{"compound": "Li2Ce2MgIr2", "space_group": "Cmmm", "method": "DFT-r2SCAN", "magnetic moment [μB/formula unit]": 0.73}
{"compound": "Gd2FeH6", "space_group": "Fm-3m", "method": "DFT-r2SCAN", "net magnetic moment [μB per formula unit]": 16.00}